| Crystal | Symmetry | Case | Method | Remark | Result |
|---|---|---|---|---|---|
| Pr(SO$_4$)(OH) | P2$_1$/c, no. 14 | at 300 K | r2SCAN | - | a-axis lattice thermal conductivity 2.7 W/m-K; lattice thermal conductivity along the b axis 2.0 W/m-K; κ$_{ph}$ ∥ c 2.2 W/m-K |
| Ca$_3$(AsO$_4$)$_2$ | R$\bar{3}$m, no. 166 | - | r2SCAN | - | K/μ 5.41; longitudinal sound velocity v$_L$ 5.74 km s⁻¹; speed of sound (transverse waves) 2.21 km s⁻¹; average sound speed v$_{avg}$ 2.51 km s⁻¹; Debye temperature θ$_D$ 321 K; κ$_L$,min 1.0 W/m-K |
| Ni$_2$V$_2$O$_7$ | C2/m, no. 12 | - | r²SCAN+U and HSE06 | - | position of the strongest infrared absorption band 743 cm⁻¹; integrated IR intensity (strongest peak) 3652 km/mol; sum of IR intensities 15567 km/mol; max. polar LO freq. 1045 cm⁻¹ |
| Ni$_2$Zn | Immm, no. 71 | - | RPA@PBEsol | doubtful: it includes the strain energy of another functional's geometry | formation energy -0.13 eV atom⁻¹ |